r²SCAN gives Hf2ZrNi2Pd2As4 in #6 a DOS at the Fermi level of 0.11 per eV per atom. r2SCAN+rVV10 gives C16H12F5NO2 in #4 a main component V_zz of the EFG tensor at N of -6.89 ×10²¹ V/m², a η_Q(N) of 0.41, a magnitude of e²qQ/h at the N site of 3.40 MHz and a frequency of the uppermost N NQR line of 2.90 MHz. r2SCAN+rVV10 gives rhombohedral CaPtF6(01-12) covered by fcc Pb(111) a shortest film–substrate distance of 2.35 angstrom and an interface dipole potential of -1.40 eV. HSEsol+SOC gives InYAl in P63/mmc an electronic density of states near the Fermi level (within about 0.2 eV) of 0.342 states/eV per atom. HSE gives BaPa2Se5 in #140 a largest magnitude of the magnetisation integrated over one Pa-centred atomic sphere of 0.89 μ_B. r²SCAN gives a neutral vacancy on the Ge sublattice in GeSi6 in #166 (supercell size: 42 atoms) (remark: doubtful: a label or description may not fit the structure that was computed) an average outward movement of the atoms coordinating the defect site of -0.568 angstrom and a maximum displacement of a host atom from its unrelaxed position of 1.880 angstrom. AM05 gives Mg replacing Ag in WPt6Ag in #123 (substituted fraction x = 1/4) an electronic density of states near the Fermi level (within about 0.4 eV) of 0.661 states/eV per atom. HSE predicts that LuSc2N3 in #71 has a formation enthalpy of -1.97 eV/atom. r²SCAN predicts that LaNi2Ga4 in #62 has a La 5d PDOS at E_F (states/eV/La atom) of 0.49, a La 4f PDOS at E_F (states/eV/La atom) of 0.079, a Ni 3d PDOS at E_F (states/eV/Ni atom) of 0.38, a Ga 4s PDOS at E_F (states/eV/Ga atom) of 0.030 and a Ga 4p PDOS at E_F (states/eV/Ga atom) of 0.24. r²SCAN predicts that ZrPd5 in #65 has a mean Bader atomic volume of zirconium of 12.2 Å^3 and a mean Bader atomic volume of palladium of 16.4 Å^3. G0W0 with spin-orbit coupling predicts that Bi2O3 in #114 has a calculated bandgap energy of 2.77 eV. Measurements on it find a band gap of 2.58 eV (β, tetragonal). r²SCAN gives Cu3Ga7 in #229 an imaginary part of the dielectric constant due to interband transitions at 0.5 eV of 182, an imaginary part of the dielectric constant due to interband transitions at 0.75 eV of 128, an imaginary part of the dielectric constant due to interband transitions at 1 eV of 91, an imaginary part of the dielectric constant due to interband transitions at 1.25 eV of 59, an imaginary part of the dielectric constant due to interband transitions at 1.5 eV of 43 and an imaginary part of the dielectric constant due to interband transitions at 2 eV of 26.